DFT results

[r2SCAN] Cs2SrV4O12 (space group P4/mmm): unit cell volume = 353.8 Å³, number of formula units Z = 1, volume per atom = 18.62 Å³
[PBE] MnP-type zirconium monotelluride: unit cell volume = 198.4 Å³, number of formula units Z = 4, volume per atom = 24.80 Å³
[HISS] calcium indium germanide (CaInGe) (space group P6₃/mmc): unit cell volume (6 atoms) = 145.3 Å³
[PET-MAD-S 1.6 (machine-learned potential)] intermetallic La₂CuAu₃Sn₄ (space group P-4m2): unit cell volume = 235.4 Å³, number of atoms in the cell = 10
[PBEsol] ordered In₀.₅Ga₀.₅Sb (space group P3m1): conventional cell volume = 126.3 Å³, number of atoms in the cell = 4
[GFN1-xTB (tight binding)] ordered Al₀.₇₅Ga₀.₂₅As (space group P-43m): unit cell volume (8 atoms) = 177.8 Å³
[MACE-MPA-0+D3(BJ) (machine-learned potential)] KSmPdO3 (space group C2/m): volume of the unit cell (Z = 4) = 369.5 Å³
[SevenNet-l3i5 (machine-learned potential)] barium ruthenium niobium oxide (Ba₂RuNbO₆) (space group Fm-3m): unit cell volume (40 atoms) = 555.9 Å³
[SevenNet-l3i5 (machine-learned potential)] Mg₂Hg₂OF₆ (space group Pmmn): unit cell volume = 296.2 Å³, number of formula units Z = 2, volume per atom = 13.46 Å³
[HSEsol+SOC] In₄N₃Sb (space group P3m1): unit cell volume (Z = 1) = 153.0 Å³
[PW91] Zr4CN3 (space group Pm-3m): unit cell volume (Z = 1) = 98.83 Å³, volume per atom = 12.35 Å³
[r²SCAN+rVV10] cesium scandium sulfide (CsSc₃S₅) (space group P2₁/m): conventional cell volume (Z = 2) = 423.9 Å³